## KLaHf2O6 (No. 38)
DFT (PBE) results
unit cell volume (Z = 2): 282.0 Å³

## Cd3Hg2S5 (No. 160)
PBEsol+D3 results
cell volume V (hexagonal axes): 734.7 Å³
number of formula units Z: 3

## YZn3GaBi4 (No. 1)
r2SCAN+rVV10 results
cell volume V (72 atoms): 1823 Å³
volume per atom: 25.32 Å³

## Ta5W3N8 (No. 12)
MACE-MPA-0 (machine-learned potential) results
conventional cell volume: 338.0 Å³
number of formula units Z: 2
volume per atom: 10.56 Å³

## Nb5Co (No. 65)
hybrid DFT (HSE06) results
conventional cell volume (12 atoms): 197.9 Å³
volume per atom: 16.49 Å³

## Ca2MnSeO6 (No. 87)
hybrid DFT (HSE06) results
remark: not the ground state
unit cell volume: 220.6 Å³
number of formula units Z: 2

## Ta2NiSi2 (No. 127)
DFT (PBEsol) results
unit cell volume (10 atoms): 141.0 Å³

## platinum dialuminide (No. 123)
DFT (LDA) results
unit cell volume: 51.00 Å³
number of formula units Z: 1
volume per atom: 17.00 Å³

## C2H2BF3IN (No. 14)
r2SCAN+rVV10 results
unit cell volume (40 atoms): 551.2 Å³
volume per atom: 13.78 Å³

## potassium dibromotetranitroplatinate(IV) (No. 14)
DFT (r2SCAN) results
unit cell volume (34 atoms): 574.9 Å³
volume per atom: 16.91 Å³

## Ni2AuIn3 (No. 66)
SevenNet-l3i5 (machine-learned potential) results
volume of the conventional unit cell: 467.2 Å³
number of formula units Z: 4
volume per atom: 19.47 Å³

## platinum digermanide (No. 58)
DFT (PBEsol) results
unit-cell volume (6 atoms): 104.7 Å³
volume per atom: 17.45 Å³

## DyPoBr (No. 59)
r2SCAN+rVV10 results
cell volume: 215.3 Å³
number of atoms in the cell: 6

## wurtzite boron phosphide
DFT (r2SCAN) results
cell volume V: 46.72 Å³
number of formula units Z: 2

## ZrMg (No. 221)
DFT (PBEsol) results
cell volume (2 atoms): 42.43 Å³

## filled skutterudite LaRu4P12
PET-OMAD-S (machine-learned potential) results
cell volume V (34 atoms): 518.8 Å³

## HfNbSn2O8 (No. 115)
MACE-MPA-0 (machine-learned potential) results
unit cell volume: 141.5 Å³
number of atoms in the cell: 12
volume per atom: 11.79 Å³

## HfZr3O8 (No. 123)
DFT (PBEsol) results
conventional cell volume: 129.2 Å³
number of formula units Z: 1

## HfVMo2N4 (No. 156)
DFT (r2SCAN) results
unit-cell volume: 80.85 Å³
number of atoms in the cell: 8

## zinc thiogallate (No. 111)
DFT (r2SCAN) results
unit cell volume: 145.1 Å³
number of formula units Z: 1

## SrScMgPt2 (No. 119)
DFT (r2SCAN) results
unit-cell volume: 223.8 Å³
number of formula units Z: 2

## Hg6SeTe5 (No. 8)
DFT (PBEsol) results
unit-cell volume: 806.9 Å³
number of atoms in the cell: 24

## Ni3IrGe3Sb (No. 6)
DFT (r2SCAN) results
cell volume V (Z = 1): 119.6 Å³

## Ba2AgGa (No. 160)
DFT (r2SCAN) results
unit cell volume (hexagonal axes, Z = 3): 505.5 Å³

## MgIn3 (No. 139)
hybrid DFT (HSE06) results
unit cell volume (Z = 2): 197.8 Å³

## NaAu2Tl (No. 194)
DFT (r2SCAN) results
unit cell volume (Z = 2): 179.5 Å³

## Ti3GaC (No. 221)
DFT (r2SCAN) results
cell volume: 71.25 Å³
number of atoms in the cell: 5
volume per atom: 14.25 Å³

## Ti3Rh3Ni2B (No. 189)
DFT (r2SCAN) results
volume of the conventional unit cell (Z = 1): 113.7 Å³
volume per atom: 12.63 Å³

## MgCdHg2Se4 (No. 38)
DFT (PBEsol) results
unit cell volume: 449.4 Å³
number of formula units Z: 2
volume per atom: 28.08 Å³

## ZnCPN (No. 43)
DFT (PBEsol) results
unit-cell volume: 1143 Å³
number of atoms in the cell: 64

## YPt3Ga2 (No. 194)
DFT (r2SCAN) results
cell volume V: 205.6 Å³
number of formula units Z: 2

## wurtzite magnesium telluride
CHGNet 0.3.0 (machine-learned potential) results
unit cell volume (4 atoms): 137.9 Å³